Calculated properties

ordered GeS1.5Se0.5 in P3m1 | PBE+D3(BJ) | unit cell volume (6 atoms): 120.2 Å³
w-BN in P63mc | revPBE+D3(BJ) | unit cell volume: 23.27 Å³ | number of formula units Z: 2
PbO-type FeTe | rev-vdW-DF2 | unit cell volume: 84.54 Å³ | number of atoms in the cell: 4 | volume per atom: 21.13 Å³
Hf2C in Fd-3m | PBEsol | unit cell volume (48 atoms): 770.8 Å³
HgGa4Sb4Te in R3m | r2SCAN+rVV10 | unit cell volume (hexagonal axes): 886.5 Å³ | number of atoms in the cell: 30 | volume per atom: 29.55 Å³
CoRhAl in P3m1 | AM05 | unit cell volume: 37.57 Å³ | number of formula units Z: 1
Ni2PtF8 in C2/m | MACE-MPA-0 (machine-learned potential) (remark: not the ground state) | unit cell volume (22 atoms): 271.8 Å³
Pt3B in P6_3/mcm | r2SCAN | unit cell volume: 217.3 Å³ | number of formula units Z: 4